Computed values

We ran DFT-r2SCAN on BaSr2Al6 [P6/mmm] and found that its electric field gradient V_zz at Ba is -4.45 ×10²¹ V/m², its (V_xx − V_yy)/V_zz at the Ba site is 0.00, its Ba quadrupolar coupling constant C_Q (absolute value) is 25.4 MHz, its highest Ba NQR frequency is 12.7 MHz, its electric field gradient V_zz at Sr is -1.01 ×10²¹ V/m² and its (V_xx − V_yy)/V_zz at the Sr site is 0.00.
We ran DFT-r2SCAN on BaPbAl4O8 [Imm2] and found that its electric field gradient V_zz at Ba is -12.1 ×10²¹ V/m², its (V_xx − V_yy)/V_zz at the Ba site is 0.09, its Ba quadrupolar coupling constant C_Q (absolute value) is 68.8 MHz, its highest Ba NQR frequency is 34.4 MHz, its electric field gradient V_zz at Pb is 8.73 ×10²¹ V/m² and its (V_xx − V_yy)/V_zz at the Pb site is 0.21.
When Al9CrO12(BO3)2 [P1] is calculated with r2SCAN+U, the electric field gradient V_zz at Cr is -2.68 ×10²¹ V/m², the (V_xx − V_yy)/V_zz at the Cr site is 0.31, the Cr quadrupolar coupling constant C_Q (absolute value) is 9.73 MHz and the highest Cr NQR frequency is 4.94 MHz.
When Zr2Ir3Pt3 [Pmmm] is calculated with DFT-r2SCAN, the electric field gradient V_zz at Zr is 0.86 ×10²¹ V/m², the (V_xx − V_yy)/V_zz at the Zr site is 0.84, the Zr quadrupolar coupling constant C_Q (absolute value) is 3.66 MHz and the highest Zr NQR frequency is 0.994 MHz.